G0W0@r2SCAN gives GaCuLi2P2 in P-4m2 a theoretical direct–fundamental quasiparticle gap difference (G₀W₀, electron–hole interaction neglected) of 0.06 eV.